First-principles data

orthorhombic Li4V3Mn3O12 (lithium vanadium manganese oxide) (F222) by PBE+U (remark: another spin order may be lower) → magnetic moment per formula unit 15.99 μB
orthorhombic TaI4Br (Pmmn) by r²SCAN+rVV10 → total magnetic moment per formula unit 0.00 μB
Ca3Ga2Si3O12 (Ia-3d) by r2SCAN meta-GGA → total magnetic moment per formula unit 0.00 Bohr magnetons
trigonal GdHf16Ta(CN2)9N18 (P3m1) by r2SCAN meta-GGA (remark: the magnetic order is undecided) → net magnetic moment 7.00 μB per formula unit
perovskite strontium stannate (Pnma) by r²SCAN+rVV10 → total magnetic moment 0.00 μB/formula unit
YCr2AlO6 (R3) by TASK (remark: another spin order may be lower) → magnetic moment 6.0 μB/formula unit
TlLuSe2 (P-3m1) by r²SCAN+rVV10 → total spin moment 0.00 μB per formula unit
NaEuOs4P4 (P4/mmm) by r2SCAN meta-GGA → magnetic moment 0.00 μB/formula unit
C15 GdFe2 (Fd-3m) by DFT (PBEsol) → total magnetic moment 4.15 μB/formula unit
orthorhombic intermetallic Mn5Ga (Cmmm) by optB86b-vdW (remark: other calculations of this phase find no net moment) → net magnetic moment 3.37 μB/formula unit
Ta3Nb2Sb4 (Cm) by DFT (PBE) → total spin moment per formula unit 0.00 μB
monoclinic SrYCo4O7 (strontium yttrium cobalt oxide) (C2) by r2SCAN meta-GGA → total spin moment per formula unit 0.00 μB
rhombohedral Al3O3N (R-3m) by r2SCAN meta-GGA → magnetic moment 0.00 μB per formula unit
tetragonal TiNbO4 (titanium niobium oxide) (I-4m2) by DFT (PBE) → magnetic moment 0.65 μB per formula unit
InGa3Se4 (P63mc) by r2SCAN meta-GGA → total magnetic moment per formula unit 0.00 μB
triclinic BaHfBr6 (barium hafnium bromide) (P-1) by r²SCAN+rVV10 → total spin moment 0.00 μB/formula unit
tetragonal intermetallic Cr4MgGa (P4/nmm) by r²SCAN+rVV10 (remark: not the ground state; doubtful) → magnetic moment 0.30 μB/formula unit
Sc2Ir5Si2B (P4/mbm) by r2SCAN meta-GGA → total magnetic moment per formula unit 0.00 Bohr magnetons
cubic La8CuMn7O24 (lanthanum copper manganese oxide) (Pm-3m) by r²SCAN+U → magnetic moment per formula unit 26.0 μB
cubic LiNi3O4 (lithium nickel oxide) (Pm-3m) by r²SCAN+U (remark: the magnetic order is undecided) → magnetic moment 1.7 μB/formula unit
Ru2P (Fm-3m) by DFT (PBEsol) → total spin moment 0.00 μB per formula unit
tetragonal ZnCrTe2 (zinc chromium telluride) (I-42d) by r2SCAN meta-GGA → net moment per formula unit 4.0 μB
rhombohedral Tl3W2Cl9 (thallium tungsten chloride) (R3m) by r²SCAN+U → total spin moment 0.00 μB per formula unit
tetragonal Y2Mn3CrSi4 (yttrium manganese chromium silicide) (P-4m2) by DFT (PBEsol) (remark: another spin order may be lower) → net moment per formula unit 5.92 μB
Er2O2Se (P-3m1) by DFT (PBE) (remark: 4f moments left out) → total magnetic moment per formula unit 0.00 μB
Co2Pt (Pnma) by DFT-LDA → magnetic moment 3.74 μB per formula unit
orthorhombic plutonium monosilicide (Pnma) by r2SCAN meta-GGA → total magnetic moment per formula unit 5.88 μB
monoclinic RaCeBr4 (radium cerium bromide) (C2/c) by r²SCAN+U → total magnetic moment per formula unit 0.00 Bohr magnetons
orthorhombic Fe3Se (iron selenide) (Cmcm) by r2SCAN meta-GGA (remark: another spin order may be lower) → total spin moment 8.73 μB per formula unit
rhombohedral GdCo(NH2)6 (R-3) by r²SCAN+rVV10 (remark: the magnetic order is undecided) → total magnetic moment 7.0 μB per formula unit
orthorhombic NiSi3 (nickel silicide) (Cmcm) by r2SCAN meta-GGA → total spin moment 0.00 μB/formula unit
YBiO4 (P2/c) by r²SCAN+rVV10 → net magnetic moment 0.00 μB/formula unit